Simulation summary

Task: estimate the optB86b-vdW result for Sb4Te3 (space group R-3m).
Answer: unit cell volume (hexagonal axes) 1348 Å³ and number of atoms in the cell 42

Task: estimate the PBEsol result for Mg4SSeTe2 (space group Pm).
Answer: unit cell volume 227.3 Å³, number of formula units Z 1 and volume per atom 28.42 Å³

Q: What does BEEF-vdW give for SrIn4 (space group I4/mmm)?
A: The unit cell volume (10 atoms) is 315.7 Å³.

Q: What does r²SCAN+rVV10 give for potassium triselenide (space group Cmc21)?
A: The unit cell volume (20 atoms) is 597.2 Å³.

Q: What does PBEsol give for CaCdZn2S4 (space group Amm2)?
A: The unit cell volume is 367.5 Å³ and the number of formula units Z is 2.

Task: estimate the r2SCAN result for Y6ScIn3 (space group P21/m).
Answer: unit cell volume (20 atoms) 573.2 Å³

Task: estimate the SevenNet-0 (machine-learned potential) result for Na2MnZnSb2 (space group P-4m2).
Answer: unit cell volume (6 atoms) 150.5 Å³ and volume per atom 25.08 Å³

Task: estimate the PBEsol result for CdHgZn4S6 (space group P3m1).
Answer: unit cell volume (12 atoms) 252.5 Å³